DFT results

1. Mg3W2O8(O2) [C2/c, #15]: r2SCAN+U volume of the unit cell (60 atoms) 676.2 Å³